Q: What does r2SCAN+rVV10 give for 1T-TiSe<sub>2</sub> [No. 164]?
A: The sliding barrier ΔE<sub>slide</sub> is 3.14 meV Å⁻².

Task: estimate the vdW-DF3-opt2 result for Ba2Ga [Pnma].
Answer: sliding barrier ΔE<sub>slide</sub> 2.04 meV Å⁻² and barrier height for layer gliding (at the higher-barrier gap where there are two) 2.04 meV Å⁻²

Task: estimate the r2SCAN+rVV10 result for niobium tungsten selenide (Nb<sub>4</sub>W<sub>9</sub>Se<sub>26</sub>) [No. 190].
Answer: sliding barrier ΔE<sub>slide</sub> 0.61 meV Å⁻² and barrier height for layer gliding (at the higher-barrier gap where there are two) 0.61 meV Å⁻²

Task: estimate the optB86b-vdW result for MoTeSe [No. 164].
Answer: sliding barrier ΔE<sub>slide</sub> 2.01 meV Å⁻² and barrier height for layer gliding (at the higher-barrier gap where there are two) 4.83 meV Å⁻²

Q: What does r2SCAN+rVV10 give for rubidium protactinium fluoride (RbPaF<sub>6</sub>) [No. 67]?
A: The sliding barrier ΔE<sub>slide</sub> is 5.28 meV Å⁻² and the barrier height for layer gliding (at the higher-barrier gap where there are two) is 5.28 meV Å⁻².

Task: estimate the r2SCAN+rVV10 result for iron niobium selenide (FeNb<sub>3</sub>Se<sub>10</sub>) [No. 6].
Answer: sliding barrier ΔE<sub>slide</sub> 3.19 meV Å⁻² and barrier height for layer gliding (at the higher-barrier gap where there are two) 3.19 meV Å⁻²

Task: estimate the r2SCAN+rVV10 result for Ni2Te [P-3m1].
Answer: sliding barrier ΔE<sub>slide</sub> 4.16 meV Å⁻² and barrier height for layer gliding (at the higher-barrier gap where there are two) 4.16 meV Å⁻²

Task: estimate the r2SCAN+rVV10 result for zirconium titanium selenide (ZrTiSe<sub>4</sub>) [No. 10].
Answer: sliding barrier ΔE<sub>slide</sub> 2.89 meV Å⁻² and barrier height for layer gliding (at the higher-barrier gap where there are two) 2.89 meV Å⁻²